Simulation summary

Sc6FeBi2 (P-62m) | r2SCAN | magnitude of the Fe spin magnetic moment with spin-orbit coupling: 2.41 Bohr magnetons | total spin magnetic moment with spin-orbit coupling: 0.78 μB per formula unit
Cs4Bi2CuCl12 (C2/m) | r2SCAN+rVV10 | magnitude of the Cu spin magnetic moment with spin-orbit coupling: 0.52 Bohr magnetons
CaPuO2I (P2_1/m) | r2SCAN | magnitude of the Pu spin magnetic moment with spin-orbit coupling: 4.00 Bohr magnetons
K2ScUSe4 (P2/m) | r2SCAN+rVV10 | magnitude of the U spin magnetic moment with spin-orbit coupling: 2.41 Bohr magnetons
VWO4 (P-1) | r2SCAN+U | magnitude of the V spin magnetic moment with spin-orbit coupling: 1.53 Bohr magnetons | magnitude of the W spin magnetic moment with spin-orbit coupling: 0.40 Bohr magnetons
Gd2HfS5 (Pnma) | r2SCAN | magnitude of the Gd spin magnetic moment with spin-orbit coupling: 6.96 Bohr magnetons
CmIr2P2 (P4/nmm) | r2SCAN | size of the spin moment μS per curium atom with spin-orbit interaction included: 6.63 Bohr magnetons
Rb2Ni3NpS6 (Fmmm) | r2SCAN | magnitude of the Np spin magnetic moment with spin-orbit coupling: 2.76 Bohr magnetons | total spin magnetic moment with spin-orbit coupling: 2.87 μB per formula unit
TlAuPaTe3 (P2_1/m) | r2SCAN+rVV10 | magnitude of the Pa spin magnetic moment with spin-orbit coupling: 0.79 Bohr magnetons
BaCuTeO6 (P312) | r2SCAN | magnitude of the Cu spin magnetic moment with spin-orbit coupling: 0.45 Bohr magnetons
CsNaPuBr6 (P-31c) | r2SCAN+rVV10 | magnitude of the Pu spin magnetic moment with spin-orbit coupling: 3.80 Bohr magnetons | total spin magnetic moment with spin-orbit coupling: 3.86 μB per formula unit
Na3PaNp2S6 (C2/m) | r2SCAN | magnitude of the Pa spin magnetic moment with spin-orbit coupling: 1.04 Bohr magnetons | magnitude of the Np spin magnetic moment with spin-orbit coupling: 3.58 Bohr magnetons | total spin magnetic moment with spin-orbit coupling: 9.68 μB per formula unit
HfZr2FeRh2Al3 (Amm2) | r2SCAN | magnitude of the Fe spin magnetic moment with spin-orbit coupling: 1.99 Bohr magnetons
WFeB (Pnma) | r2SCAN | magnitude of the Fe spin magnetic moment with spin-orbit coupling: 1.99 Bohr magnetons
Fr2Cu3ZrF12 (R-3m) | r2SCAN | magnitude of the Cu spin magnetic moment with spin-orbit coupling: 0.75 Bohr magnetons | total spin magnetic moment with spin-orbit coupling: 1.00 μB per formula unit
Ba4InPu3O12 (Im-3m) | r2SCAN | magnitude of the Pu spin magnetic moment with spin-orbit coupling: 3.10 Bohr magnetons | total spin magnetic moment with spin-orbit coupling: 10.52 μB per formula unit
Cs3Np3ZrS8 (R-3m) | r2SCAN+rVV10 | magnitude of the Np spin magnetic moment with spin-orbit coupling: 3.44 Bohr magnetons | total spin magnetic moment with spin-orbit coupling: 11.60 μB per formula unit
NaTlMnCl4 (P21/m) | r2SCAN+U+rVV10 | magnitude of the Mn spin magnetic moment with spin-orbit coupling: 4.29 Bohr magnetons
Fe3Pt (Immm) | r2SCAN | magnitude of the Fe spin magnetic moment with spin-orbit coupling: 3.00 Bohr magnetons | magnitude of the Pt spin magnetic moment with spin-orbit coupling: 0.53 Bohr magnetons | total spin magnetic moment with spin-orbit coupling: 9.18 μB per formula unit
Fr2Rh3S4 (Fmmm) | r2SCAN+rVV10 | magnitude of the Rh spin magnetic moment with spin-orbit coupling: 0.72 Bohr magnetons | total spin magnetic moment with spin-orbit coupling: 2.99 μB per formula unit
TlUCl4 (C2/c) | r2SCAN+U | magnitude of the U spin magnetic moment with spin-orbit coupling: 2.51 Bohr magnetons | total spin magnetic moment with spin-orbit coupling: 2.91 μB per formula unit
RbPuVCl6 (P-31c) | r2SCAN+U+rVV10 | magnitude of the Pu spin magnetic moment with spin-orbit coupling: 4.53 Bohr magnetons | magnitude of the V spin magnetic moment with spin-orbit coupling: 2.49 Bohr magnetons
V6CoAu (Pm-3) | r2SCAN | magnitude of the Co spin magnetic moment with spin-orbit coupling: 1.03 Bohr magnetons | total spin magnetic moment with spin-orbit coupling: 0.55 μB per formula unit
Ni2FeTe3 (P2_1/m) | r2SCAN+rVV10 | magnitude of the Fe spin magnetic moment with spin-orbit coupling: 3.07 Bohr magnetons | total spin magnetic moment with spin-orbit coupling: 2.76 μB per formula unit